According to DFT-r2SCAN, orthorhombic Cr6FeRh5 (No. 71) has an E_coh per atom of 4.49 eV/atom, a DOS at E_F of 0.94 per eV per atom, a band value of the electronic specific heat coefficient of 26.5 mJ/(mol K²) and a theoretical density of 9.01 g/cc.
At the PBEsol+DMFT level, tetragonal NbPd6Zn (No. 123) shows a linear specific heat coefficient γ of 4.528 mJ/(mol K²).
According to DFT-r2SCAN, Ag3Mg2SbO6 (P3112) has a C_V at 50 K of 50 J/(mol K), a C_V at 100 K of 103 J/(mol K), a C_V at 200 K of 187 J/(mol K), a C_V at 298 K of 234 J/(mol K), a C_V at 600 K of 280 J/(mol K) and a C_V at 1000 K of 292 J/(mol K).
At the DFT-r2SCAN level, orthorhombic IrO4Sr (No. 57) shows a C_V at 50 K of 21.0 J/(mol K), a C_V at 100 K of 52.2 J/(mol K), a C_V at 200 K of 94.2 J/(mol K), a C_V at 298 K of 116.4 J/(mol K), a C_V at 600 K of 139.2 J/(mol K) and a C_V at 1000 K of 145.8 J/(mol K).
According to DFT-r2SCAN, trigonal Al3Cu2 (No. 164) has a lowest zone-center optical phonon frequency (negative if imaginary) of 131.9 1/cm, a direction-averaged CLTE at room temperature of 13.33 ppm/°C, a linear thermal expansion coefficient perpendicular to the c axis at room temperature of 14.51 ppm/°C, a linear expansion coefficient α_∥c at room temperature of 10.97 ppm/°C, a Grüneisen constant γ at room temperature of 1.820 and a molar heat capacity at constant pressure and 300 K of 115.65 J/(mol K).
According to DFT-r2SCAN, hexagonal B3Pd7 (No. 186) has a formation energy relative to the convex hull of 26 meV/atom, an E_coh per atom of 4.97 eV/atom, a DOS at E_F of 0.35 per eV per atom, a band value of the electronic specific heat coefficient of 8.3 mJ/(mol K²) and a theoretical density of 10.47 g/cc.
According to DFT-r2SCAN, tetragonal Cu15InZn4 (No. 123) has a formation energy relative to the convex hull of 15 meV/atom, an E_coh per atom of 3.39 eV/atom, a DOS at E_F of 0.27 per eV per atom, a band value of the electronic specific heat coefficient of 12.6 mJ/(mol K²) and a theoretical density of 8.98 g/cc.
According to PBEsol+DMFT, tetragonal GaNiV(1 1 0) surface (No. 107) (7.5 Å thick) has a linear specific heat coefficient γ of 12.918 mJ/(mol K²).